Computed values

compound, symmetry, case, method, remark, formation energy [eV]
IrRhCoAl₃, #25, "neutral Co vacancy (site 1 of 2), 48-atom cell, μi = μi(pure element)", N12, doubtful: it includes the strain energy of another functional's geometry, 1.52